Task: estimate the r2SCAN result for Co4FeRu3 [#229].
Answer: theoretical density 9.685 g/cc, average nearest-neighbor distance 2.549 Å, unit-cell edge length a 5.886 Å and mean bond length between the Ru site and its 8 nearest neighbours 2.549 Å

Q: What does r2SCAN give for non-crystalline Co61B26Si13 (remark: a learned potential made the glass)?
A: The density (d) is 7.487 g/cc, the mean coordination number (MCN) is 11.6, the mean nearest-neighbour bond distance is 2.353 Å and the energy of formation from the elements is -0.0981 eV atom⁻¹.

Task: estimate the r²SCAN+rVV10 result for 37.9Al2O3–62.1SiO2 glass (mol%) (remark: a learned potential made the glass).
Answer: mass per unit volume 2.65 g/cc

Q: What does r2SCAN give for Sc4MoN4 [#129]?
A: The theoretical density is 5.16 g/cc, the decomposition energy ΔEd (compound minus competing phases) is 22 meV atom⁻¹, the atomisation energy per atom is 6.46 eV atom⁻¹ and the density of states at the Fermi level is 0.15 per eV per atom.

Task: estimate the r²SCAN+rVV10 result for YbTe2 [P4/nmm].
Answer: theoretical density 8.18 g/cc

Task: estimate the r2SCAN result for SrGd3Ti4O12 [#6].
Answer: theoretical density 6.65 g/cc, decomposition energy ΔEd (compound minus competing phases) 7 meV atom⁻¹, atomisation energy per atom 6.81 eV atom⁻¹ and density of states at the Fermi level 0.18 per eV per atom

Task: estimate the r²SCAN+rVV10 result for InGaS [P3m1].
Answer: theoretical density 4.80 g/cc, decomposition energy ΔEd (compound minus competing phases) 126 meV atom⁻¹, atomisation energy per atom 3.31 eV atom⁻¹ and density of states at the Fermi level 0.29 per eV per atom

Q: What does r²SCAN+U give for NaMnAm3Ti3O12 [#1]?
A: The theoretical density is 8.02 g/cc and the E_form (SOC) is -3.137 eV atom⁻¹.

Q: What does r2SCAN give for WCo4IrB2 [#11]?
A: The theoretical density is 12.82 g/cc, the atomisation energy per atom is 5.91 eV atom⁻¹ and the density of states at the Fermi level is 0.747 per eV per atom.

Task: estimate the r2SCAN result for Al2SiS [#122].
Answer: theoretical density 2.20 g/cc, decomposition energy ΔEd (compound minus competing phases) 78 meV atom⁻¹ and atomisation energy per atom 4.14 eV atom⁻¹

Q: What does r2SCAN give for AuTaO4 [#74]?
A: The theoretical density is 8.25 g/cc, the decomposition energy ΔEd (compound minus competing phases) is 100 meV atom⁻¹ and the atomisation energy per atom is 5.55 eV atom⁻¹.

Q: What does r2SCAN give for Sr6ZrO8 [#225]?
A: The theoretical density is 4.74 g/cc, the decomposition energy ΔEd (compound minus competing phases) is 19 meV atom⁻¹ and the atomisation energy per atom is 5.76 eV atom⁻¹.